DFT results

Within PBEsol, hcp Ag is found to have a frequency of the lowest Γ-point optical mode (negative values denote imaginary frequencies) of 69.74 1/cm, a mean linear expansion coefficient α at 300 K of 16.76 ppm/K, a linear thermal expansivity normal to the c-axis at 300 K of 15.54 ppm/K, a CTE ∥ c at 300 K of 19.21 ppm/K, a Grüneisen parameter at 300 K of 2.449 and a constant-pressure heat capacity at 300 K of 25.36 J/(mol K). Measurements on Ag (Fm-3m) find a linear thermal expansion coefficient of 19.5 10⁻⁶/K, a linear thermal expansion coefficient of 19.6 10⁻⁶/K (annealed), a linear thermal expansion coefficient of 19 10⁻⁶/K (at STP) and a heat capacity of 25.3 J/(mol K) (bulk). Measurements on Ag (close-packed, Fm-3m) find a Grüneisen parameter of 2.4. RbYTe2 (#166) was studied in PBEsol, where its frequency of the lowest Γ-point optical mode (negative values denote imaginary frequencies) equals 66.58 1/cm, its mean linear expansion coefficient α at 300 K equals 17.07 ppm/K, its linear thermal expansivity normal to the c-axis at 300 K equals 14.21 ppm/K, its CTE ∥ c at 300 K equals 22.79 ppm/K, its Grüneisen parameter at 300 K equals 1.358 and its constant-pressure heat capacity at 300 K equals 99.80 J/(mol K). Within r²SCAN, harmonic, LiSr3TaO6 (#167) is found to have an entropy of lattice vibrations at 298 K at the r2SCAN level of 275 J/(mol K), a minimum r2SCAN phonon frequency at cell-doubling zone-boundary points (negative if imaginary) of 40 1/cm, a maximum Γ-point phonon frequency ω_max (r²SCAN, no non-analytic term correction) of 748 1/cm, a mean phonon wavenumber at the r²SCAN level of 283 1/cm, a zero-point energy (r2SCAN) of 52.6 meV atom⁻¹ and a r²SCAN minimum phonon frequency (negative if imaginary, otherwise set to 0) of 0 1/cm. Li3PdAg2 (#164) was studied in a learned potential, quasi-harmonic to first order, at constant pressure, on a structure that the potential relaxed and DFT didn't, where its constant-pressure heat capacity at 300 K from a machine-learning potential equals 139.8 J/(mol K). GdMnOsH6 (#216) (element: H) was studied in r²SCAN, harmonic, where its upper-to-lower edge frequency ratio of the lowest phonon band gap (r2SCAN, 1 if no gap) equals 1.12, its zero-point energy (r2SCAN) equals 132.8 meV atom⁻¹, its entropy of lattice vibrations at 298 K at the r2SCAN level equals 172.8 J/(mol K), its hydrogen phonon band centre ω_av (r2SCAN) equals 1020 1/cm, its mean force constant of H (r2SCAN) equals 81 N/m and its 1D u_rms(H) at 0 K (r2SCAN) equals 0.1635 Å. NaLaS2 (P-3m1) was studied in PBEsol, harmonic, at constant volume, where its isochoric heat capacity at T = 298 K from harmonic lattice dynamics (DFT-PBEsol) equals 94.4 J/(mol K). Mg2Rh4PdB2As (#127) was studied in PBEsol, quasi-harmonic to first order, at constant pressure, with the electrons' part, if any, where its C_p at 300 K (PBEsol) equals 229 J/(mol K). Within PET-OMAD-S (machine-learned potential), ordered K0.25Na0.75I (#221) is found to have a mean linear expansion coefficient α at 300 K of 42.22 ppm/K, a Grüneisen parameter at 300 K of 1.567, a constant-pressure heat capacity at 300 K of 52.06 J/(mol K) and a third-law entropy at 298.15 K of 104.28 J/(mol K). CuPt-ordered InGaAs2 (R3m) was studied in PBEsol, where its third-law entropy at 298.15 K equals 144.68 J/(mol K). layered LiRhO2 (#166) was studied in PET-OMAD-S (machine-learned potential), where its third-law entropy at 298.15 K equals 69.88 J/(mol K). LiNi2CrO4 (Fmmm) was studied in harmonic phonons (r²SCAN+U, with PBEsol+U's Born charges), where its average phonon frequency (r2SCAN+U) equals 364 1/cm, its phonon ω_max (r2SCAN+U) equals 655 1/cm, its r2SCAN+U ZPE equals 67.6 meV atom⁻¹ and its C_V at 298 K (harmonic, r²SCAN+U) equals 152.8 J/(mol K). Within PBEsol, MgZn2Te3 (#156) is found to have a third-law entropy at 298.15 K of 243.66 J/(mol K). Within PBEsol, GaAlBP3 (#156) is found to have a frequency of the lowest Γ-point optical mode (negative values denote imaginary frequencies) of 80.29 1/cm, a mean linear expansion coefficient α at 300 K of 4.157 ppm/K, a linear thermal expansivity normal to the c-axis at 300 K of 5.309 ppm/K, a CTE ∥ c at 300 K of 1.851 ppm/K, a Grüneisen parameter at 300 K of 0.640 and a constant-pressure heat capacity at 300 K of 119.70 J/(mol K). Within PBEsol, half-Heusler ScAuSn (F-43m) is found to have a frequency of the lowest Γ-point optical mode (negative values denote imaginary frequencies) of 153.0 1/cm, a mean linear expansion coefficient α at 300 K of 9.864 ppm/K, a Grüneisen parameter at 300 K of 1.686, a constant-pressure heat capacity at 300 K of 72.39 J/(mol K) and a third-law entropy at 298.15 K of 109.59 J/(mol K). Within PBEsol, AlB2-type HfB2 (at 5 gigapascals) is found to have a third-law entropy at 298.15 K of 40.62 J/(mol K). In the lab, HfB2 (P6/mmm) at ambient pressure shows a standard entropy of 10.2 cal/(mol K) (298 K). Within r²SCAN, harmonic, Li2MgGeO4 (C2/m) is found to have an upper-to-lower edge frequency ratio of the lowest phonon band gap (r2SCAN, 1 if no gap) of 1, a zero-point energy (r2SCAN) of 76.8 meV atom⁻¹ and an entropy of lattice vibrations at 298 K at the r2SCAN level of 112.0 J/(mol K).